Calculated properties

compound, space group, method, result
platinum diselenide, "P-3m1, #164", r2SCAN meta-GGA, conventional cell volume 69.75 Å³; number of formula units Z 1
Ba4HfSn2RuO12, R-3m, r2SCAN meta-GGA, conventional cell volume (hexagonal axes) 892.4 Å³; number of formula units Z 3; volume per atom 14.87 Å³
SiSeS, "P21/c, #14", optB86b-vdW, cell volume (Z = 4) 298.8 Å³
Mg3ZnO4, "Pm-3m, #221", HSE06 hybrid DFT, cell volume (8 atoms) 75.28 Å³; volume per atom 9.410 Å³
CsLiAgCl2I, "P21, #4", PET-MAD-S 1.6 (machine-learned potential), volume of the unit cell 393.9 Å³; number of atoms in the cell 12
diamond-cubic Ge, Fd-3m, Tersoff (force field), cell volume (8 atoms) 181.0 Å³; volume per atom 22.63 Å³
PdNiAuIn2, "P3m1, #156", MACE-MPA-0 (machine-learned potential), unit cell volume 188.6 Å³; number of atoms in the cell 10
Au7Zn2, "P-3m1, #164", r2SCAN meta-GGA, cell volume 151.5 Å³; number of atoms in the cell 9
cesium hexafluorostannate, "Fm-3m, #225", PET-MAD-S 1.6+D3(BJ) (machine-learned potential), cell volume (36 atoms) 749.6 Å³; volume per atom 20.82 Å³
WVC2, "P31m, #157", rev-vdW-DF2, volume of the unit cell (Z = 3) 126.1 Å³; volume per atom 10.51 Å³
gallium niobate, "Pnc2, #30", HSE06 hybrid DFT, unit cell volume (Z = 2) 127.2 Å³
MgHfZn2, "P4/mmm, #123", r2SCAN meta-GGA, unit cell volume 69.12 Å³; number of formula units Z 1
indium monosulfide, "R3m, #160", PBE+D3, "volume of the conventional unit cell (hexagonal axes, Z = 6) 325.0 Å³; volume per atom 27.08 Å³"
MgTiCuZn, "F-43m, #216", HSE06 hybrid DFT, unit-cell volume 245.3 Å³; number of formula units Z 4
RaHgTeS, "P63mc, #186", vdW-DF-cx, volume of the conventional unit cell (8 atoms) 287.8 Å³
face-centered cubic rhodium metal, -, DFT (PBE), unit cell volume (4 atoms) 56.27 Å³
B3PN2, "Imm2, #44", PET-OMAD-S (machine-learned potential), unit cell volume 91.50 Å³; number of atoms in the cell 12; volume per atom 7.625 Å³
V8Ga2PbSi, "I4/mmm, #139", MS-PBEl, volume of the conventional unit cell (24 atoms) 341.9 Å³
GeSi3, P2/m, DFT (PBEsol), conventional cell volume (8 atoms) 165.2 Å³; volume per atom 20.65 Å³
Li2RhF7, P42/m, r2SCAN meta-GGA, unit cell volume (Z = 2) 313.4 Å³
Ba4ZrSb4, "P-1, #2", r2SCAN meta-GGA, conventional cell volume 782.8 Å³; number of formula units Z 2
layered α-lithium aluminum oxide, -, DFT (PBEsol), cell volume (hexagonal axes) 96.55 Å³; number of formula units Z 3; volume per atom 8.046 Å³
Hf2Zr2O, "P-3m1, #164", r2SCAN meta-GGA, unit cell volume (Z = 1) 93.71 Å³
Li8Sb2O8(O2), "P-1, #2", r2SCAN meta-GGA, conventional cell volume 192.8 Å³; number of formula units Z 1
MgTiN2, "Pnma, #62", DFT (PBEsol), volume of the unit cell 181.6 Å³; number of atoms in the cell 16; volume per atom 11.35 Å³
Ni7Ge, P-6m2, DFT-LDA, unit cell volume 82.61 Å³; number of formula units Z 1
Pt3Pd3Ag3In2Ga, "Cmm2, #35", BEEF-vdW, volume of the unit cell 413.8 Å³; number of atoms in the cell 24; volume per atom 17.24 Å³
SnMoS4, "Cm, #8", rVV10, cell volume 249.3 Å³; number of formula units Z 2
Cs3Ca2CdF9, "P-3m1, #164", r2SCAN meta-GGA, volume of the conventional unit cell (Z = 1) 273.9 Å³; volume per atom 18.26 Å³
Ba2HfSe4, I4/mmm, HSE06 hybrid DFT, conventional cell volume (Z = 2) 433.5 Å³
Sr2LaAlO5, Pna21, r2SCAN meta-GGA, unit cell volume 525.6 Å³; number of formula units Z 4; volume per atom 14.60 Å³
SrZnOTe, "P63mc, #186", DFT (PBEsol), volume of the unit cell (Z = 2) 182.4 Å³; volume per atom 22.80 Å³